compound & space group & method & remark & r2SCAN final-state (FS) energy of H$_{2}$O split into neighbouring adsorbates [eV] \\
\hline
trigonal N$_{4}$Ti$_{3}$ (0001) & P$\bar{3}$m1 & r²SCAN & on (0001), O next to Ti, H to N & -1.02 \\